Compound	Space group	Method	Remark	Result
RhAs2	P2_1/c, No. 14	DFT (PBE)	-	magnetic moment 0.00 μB/formula unit
Li6Ag3Sn	P4/mmm, No. 123	r2SCAN meta-GGA	-	net moment 0.00 μB per formula unit
alpha-PbO2-type GeO2	-	r2SCAN meta-GGA	-	total spin moment 0.00 μB/formula unit
Ba2IrAu	P2_1/m, No. 11	r2SCAN meta-GGA	-	magnetic moment 0.00 μB/formula unit
Ce2SnO	P4/nmm, No. 129	PBEsol+SOC	another spin order may be lower	total magnetic moment per formula unit 1.56 μB
WRuCoNi	Pmmm, No. 47	r2SCAN+rVV10	other calculations of this phase find no net moment	net moment 1.11 μB per formula unit
NaYbS2	R-3m	r2SCAN+rVV10	-	total magnetic moment 0.00 μB per formula unit
NbCr3C4	C2/m, No. 12	DFT (PBE)	another spin order may be lower	net magnetic moment 4.35 μB per formula unit
Zr2Mn3Fe	P63/mmc	r2SCAN meta-GGA	-	total spin moment 4.30 μB/formula unit
RbK2Te3	Cmcm	r2SCAN+rVV10	-	magnetic moment 0.00 μB per formula unit
NaWSbO6	R3, No. 146	r2SCAN meta-GGA	-	total spin moment 0.00 μB per formula unit
Cu2ZnSiSe4	Pmm2, No. 25	r2SCAN+rVV10	-	net magnetic moment 0.00 μB per formula unit